First-principles data

Task: estimate the HSE06 + SOC result for p-type carriers in ordered Cd0.5Zn0.5Se (I-42d, no. 122).
Answer: S (900 K, doping 1e+18 cm⁻³) 667 uV/K, S (900 K, doping 1e+19 cm⁻³) 469 uV/K, S (900 K, doping 1e+20 cm⁻³) 278 uV/K and S (900 K, doping 1e+21 cm⁻³) 126 uV/K

Q: What does r2SCAN give for Sr2BiZnO5 (Cmc2_1, no. 36)?
A: The maximum ρλ over the transport axes is 282 ×10⁻¹⁶ Ω m².